Calculated properties

Within r2SCAN+rVV10, Ba3Sb2 in P-3m1 is found to have a net magnetization of 0.0 μB/atom. Bi5Ba4Te3 in P4/mmm was studied in r2SCAN meta-GGA, where its net magnetization equals 0.0 μB/atom. Within r2SCAN meta-GGA, omeiite (OsAs2) is found to have a net magnetization of 0.0 μB/atom. Within r2SCAN meta-GGA, Sn3NiLa in I4mm is found to have a net magnetization of 0.0 μB/atom. Within r2SCAN meta-GGA, RbGe2 in P6_3/mmc is found to have a net magnetization of 0.0 μB/atom. Within DFT (PBEsol), Au5Ba in P6/mmm is found to have a net magnetization of 0.0 μB/atom. Within DFT (PBEsol), BePtPdLi in F-43m is found to have a net magnetization of 0.0 μB/atom. AgMo6S8 in R-3 was studied in r2SCAN meta-GGA, where its net magnetization equals 0.0 μB/atom. ThPdS2 in Pnma was studied in r2SCAN meta-GGA, where its net magnetization equals 0.0 μB/atom. Within DFT (PBE), InBe2F7 in C2 is found to have a net magnetization of 0.0 μB/atom. AlBeBaI7 in P1 was studied in r2SCAN meta-GGA, where its net magnetization equals 0.0 μB/atom. GePN3 in Pna2_1 was studied in r2SCAN+rVV10, where its net magnetization equals 0.0 μB/atom. Within r2SCAN+rVV10, PbMn2ZrO6 in Pmc21 is found to have a net magnetization of 0.8 μB/atom. Within r2SCAN+rVV10, Ca2NaN6 in I4/mmm is found to have a net magnetization of 0.0 μB/atom. UCr2O6 in Fddd was studied in r2SCAN+rVV10, where its net magnetization equals 0.0 μB/atom. Within r2SCAN+D4, S6O in P2_1 is found to have a net magnetization of 0.0 μB/atom.